First-principles data

YLaTe3 (space group Cmcm) | r²SCAN+rVV10 | Cv(50 K): 65.5 J/(mol K) | Cv(100 K): 102.5 J/(mol K) | Cv(200 K): 118.5 J/(mol K) | Cv(298 K): 121.5 J/(mol K) | Cv(600 K): 124.0 J/(mol K) | Cv(1000 K): 124.5 J/(mol K)
AlCuP2S6 (space group R3) | r²SCAN+rVV10 | Cv(50 K): 43 J/(mol K) | Cv(100 K): 105 J/(mol K) | Cv(200 K): 178 J/(mol K) | Cv(298 K): 209 J/(mol K) | Cv(600 K): 238 J/(mol K) | Cv(1000 K): 245 J/(mol K)
GaCa3P3 (space group Cmce) | r2SCAN | Cv(50 K): 37.1 J/(mol K) | Cv(100 K): 96.6 J/(mol K) | Cv(200 K): 146.3 J/(mol K) | Cv(298 K): 160.3 J/(mol K) | Cv(600 K): 170.8 J/(mol K) | Cv(1000 K): 173.6 J/(mol K)
TmNaGeO4 (space group Pnma) | r2SCAN | Cv(50 K): 22.4 J/(mol K) | Cv(100 K): 61.6 J/(mol K) | Cv(200 K): 109.9 J/(mol K) | Cv(298 K): 134.4 J/(mol K) | Cv(600 K): 161.7 J/(mol K) | Cv(1000 K): 169.4 J/(mol K)
Al2GeO5 (space group Cmcm) | r2SCAN | Cv(50 K): 8.8 J/(mol K) | Cv(100 K): 36.8 J/(mol K) | Cv(200 K): 95.2 J/(mol K) | Cv(298 K): 132.8 J/(mol K) | Cv(600 K): 176.8 J/(mol K) | Cv(1000 K): 190.4 J/(mol K)
Lu3GdS6 (space group P2_1/m) | r2SCAN | Cv(50 K): 67 J/(mol K) | Cv(100 K): 143 J/(mol K) | Cv(200 K): 211 J/(mol K) | Cv(298 K): 230 J/(mol K) | Cv(600 K): 244 J/(mol K) | Cv(1000 K): 248 J/(mol K)
In2ZnCu2S5 (space group Cm) | r2SCAN | Cv(50 K): 74 J/(mol K) | Cv(100 K): 140 J/(mol K) | Cv(200 K): 207 J/(mol K) | Cv(298 K): 228 J/(mol K) | Cv(600 K): 244 J/(mol K) | Cv(1000 K): 247 J/(mol K)
AgScTe2O8 (space group Cmmm) | r2SCAN | Cv(50 K): 40 J/(mol K) | Cv(100 K): 97 J/(mol K) | Cv(200 K): 185 J/(mol K) | Cv(298 K): 232 J/(mol K) | Cv(600 K): 278 J/(mol K) | Cv(1000 K): 292 J/(mol K)
AmNa5O6 (space group C2/m) | r2SCAN | Cv(50 K): 36 J/(mol K) | Cv(100 K): 108 J/(mol K) | Cv(200 K): 205 J/(mol K) | Cv(298 K): 247 J/(mol K) | Cv(600 K): 284 J/(mol K) | Cv(1000 K): 294 J/(mol K)
antifluorite Rb2Se | r²SCAN+rVV10 | Cv(50 K): 49.8 J/(mol K) | Cv(100 K): 66.9 J/(mol K) | Cv(200 K): 72.6 J/(mol K) | Cv(298 K): 73.8 J/(mol K) | Cv(600 K): 74.7 J/(mol K) | Cv(1000 K): 74.7 J/(mol K) [experiment: heat capacity 74.7 J/(mol K) (powder, 298.15 K, from fit to data at 310-800 K, differential scanning calorimetry)]
In2CaO4 (space group Fd-3m) | r2SCAN | Cv(50 K): 21.0 J/(mol K) | Cv(100 K): 58.1 J/(mol K) | Cv(200 K): 114.8 J/(mol K) | Cv(298 K): 141.4 J/(mol K) | Cv(600 K): 165.2 J/(mol K) | Cv(1000 K): 170.8 J/(mol K)
spinel CdY2S4 (space group Fd-3m) | r²SCAN+rVV10 | Cv(50 K): 44.1 J/(mol K) | Cv(100 K): 98.7 J/(mol K) | Cv(200 K): 147.0 J/(mol K) | Cv(298 K): 161.0 J/(mol K) | Cv(600 K): 170.8 J/(mol K) | Cv(1000 K): 173.6 J/(mol K)
MgZnTe2 (space group Pmn21) | r²SCAN+rVV10 | Cv(50 K): 40.0 J/(mol K) | Cv(100 K): 69.2 J/(mol K) | Cv(200 K): 89.2 J/(mol K) | Cv(298 K): 94.8 J/(mol K) | Cv(600 K): 98.4 J/(mol K) | Cv(1000 K): 99.2 J/(mol K)
Sc3N2 (space group P-3m1) | r2SCAN | Cv(50 K): 6.0 J/(mol K) | Cv(100 K): 32.0 J/(mol K) | Cv(200 K): 77.0 J/(mol K) | Cv(298 K): 98.5 J/(mol K) | Cv(600 K): 117.0 J/(mol K) | Cv(1000 K): 122.0 J/(mol K)
Al2Ta3C (space group P4_132) | r2SCAN | Cv(50 K): 25.8 J/(mol K) | Cv(100 K): 67.8 J/(mol K) | Cv(200 K): 108.6 J/(mol K) | Cv(298 K): 126.0 J/(mol K) | Cv(600 K): 142.8 J/(mol K) | Cv(1000 K): 147.0 J/(mol K)
V3Co (space group Pm-3n) | r2SCAN | Cv(50 K): 9.2 J/(mol K) | Cv(100 K): 43.6 J/(mol K) | Cv(200 K): 78.8 J/(mol K) | Cv(298 K): 89.2 J/(mol K) | Cv(600 K): 97.2 J/(mol K) | Cv(1000 K): 98.8 J/(mol K)
SrCr2P2 (space group I4/mmm) | r2SCAN | Cv(50 K): 28.0 J/(mol K) | Cv(100 K): 65.5 J/(mol K) | Cv(200 K): 101.0 J/(mol K) | Cv(298 K): 113.0 J/(mol K) | Cv(600 K): 121.5 J/(mol K) | Cv(1000 K): 123.5 J/(mol K)
beta-Mg2SiO4 | r2SCAN | Cv(50 K): 3.5 J/(mol K) | Cv(100 K): 26.6 J/(mol K) | Cv(200 K): 81.2 J/(mol K) | Cv(298 K): 114.8 J/(mol K) | Cv(600 K): 154.7 J/(mol K) | Cv(1000 K): 166.6 J/(mol K) [experiment: heat capacity 114.14 J/(mol K) (β, powder, 300 K, DSC)]
Hg2ZnS3 (space group Cmc21) | r2SCAN | Cv(50 K): 56.4 J/(mol K) | Cv(100 K): 93.0 J/(mol K) | Cv(200 K): 128.4 J/(mol K) | Cv(298 K): 139.2 J/(mol K) | Cv(600 K): 147.0 J/(mol K) | Cv(1000 K): 148.8 J/(mol K)
Sn3SrS4 (space group Pm) | r²SCAN+rVV10 | Cv(50 K): 73.6 J/(mol K) | Cv(100 K): 135.2 J/(mol K) | Cv(200 K): 177.6 J/(mol K) | Cv(298 K): 188.8 J/(mol K) | Cv(600 K): 196.8 J/(mol K) | Cv(1000 K): 198.4 J/(mol K)
ZnSrSb (space group C2/m) | r²SCAN+rVV10 | Cv(50 K): 35.4 J/(mol K) | Cv(100 K): 59.7 J/(mol K) | Cv(200 K): 70.5 J/(mol K) | Cv(298 K): 72.9 J/(mol K) | Cv(600 K): 74.4 J/(mol K) | Cv(1000 K): 74.7 J/(mol K)
InMgF3 (space group C2/m) | r²SCAN+rVV10 | Cv(50 K): 32.0 J/(mol K) | Cv(100 K): 59.0 J/(mol K) | Cv(200 K): 93.0 J/(mol K) | Cv(298 K): 107.5 J/(mol K) | Cv(600 K): 120.0 J/(mol K) | Cv(1000 K): 123.0 J/(mol K)
pyrochlore Pt2Nd2O7 | r2SCAN | Cv(50 K): 35 J/(mol K) | Cv(100 K): 87 J/(mol K) | Cv(200 K): 165 J/(mol K) | Cv(298 K): 210 J/(mol K) | Cv(600 K): 254 J/(mol K) | Cv(1000 K): 267 J/(mol K)
ordered Rb0.5Na0.5PbAs (space group P3m1) | r²SCAN+rVV10 | Cv(50 K): 39.3 J/(mol K) | Cv(100 K): 60.3 J/(mol K) | Cv(200 K): 70.5 J/(mol K) | Cv(298 K): 72.9 J/(mol K) | Cv(600 K): 74.4 J/(mol K) | Cv(1000 K): 74.7 J/(mol K)
SnMnAg2Te4 (space group I-42m) | r²SCAN+rVV10 | Cv(50 K): 102.4 J/(mol K) | Cv(100 K): 159.2 J/(mol K) | Cv(200 K): 188.0 J/(mol K) | Cv(298 K): 193.6 J/(mol K) | Cv(600 K): 198.4 J/(mol K) | Cv(1000 K): 199.2 J/(mol K)
Ca4OCl6 (space group P6_3mc) | r2SCAN | Cv(50 K): 73 J/(mol K) | Cv(100 K): 165 J/(mol K) | Cv(200 K): 233 J/(mol K) | Cv(298 K): 254 J/(mol K) | Cv(600 K): 268 J/(mol K) | Cv(1000 K): 273 J/(mol K)
CaGeS2 (space group Pmc2_1) | r2SCAN | Cv(50 K): 24.4 J/(mol K) | Cv(100 K): 58.4 J/(mol K) | Cv(200 K): 84.8 J/(mol K) | Cv(298 K): 92.4 J/(mol K) | Cv(600 K): 98.0 J/(mol K) | Cv(1000 K): 99.2 J/(mol K)
LaBN2 (space group P-1) | r2SCAN | Cv(50 K): 11.6 J/(mol K) | Cv(100 K): 28.0 J/(mol K) | Cv(200 K): 49.2 J/(mol K) | Cv(298 K): 62.8 J/(mol K) | Cv(600 K): 84.8 J/(mol K) | Cv(1000 K): 93.6 J/(mol K)
Sc2Ag3YSe6 (space group C2/m) | r2SCAN | Cv(50 K): 144 J/(mol K) | Cv(100 K): 232 J/(mol K) | Cv(200 K): 278 J/(mol K) | Cv(298 K): 289 J/(mol K) | Cv(600 K): 296 J/(mol K) | Cv(1000 K): 299 J/(mol K)
V2MgK2O7 (space group P4_2/mnm) | r2SCAN | Cv(50 K): 59 J/(mol K) | Cv(100 K): 119 J/(mol K) | Cv(200 K): 187 J/(mol K) | Cv(298 K): 226 J/(mol K) | Cv(600 K): 272 J/(mol K) | Cv(1000 K): 289 J/(mol K)
CrLaS3 (space group Pnma) | r2SCAN | Cv(50 K): 22.5 J/(mol K) | Cv(100 K): 62.5 J/(mol K) | Cv(200 K): 101.0 J/(mol K) | Cv(298 K): 113.0 J/(mol K) | Cv(600 K): 121.5 J/(mol K) | Cv(1000 K): 123.5 J/(mol K)
M'-TaDyO4 | r2SCAN | Cv(50 K): 19.2 J/(mol K) | Cv(100 K): 49.2 J/(mol K) | Cv(200 K): 90.6 J/(mol K) | Cv(298 K): 113.4 J/(mol K) | Cv(600 K): 138.0 J/(mol K) | Cv(1000 K): 145.2 J/(mol K)